Calculated properties

* MAB phase Mn2AlB2: r2SCAN meta-GGA width of the photon-energy range with indefinite permittivity 0.00 eV, C* 3, lightness index L* 72.5, redness (a*) 3, color coordinate b* 1, smallest eigenvalue of the plasma frequency tensor 3.52 eV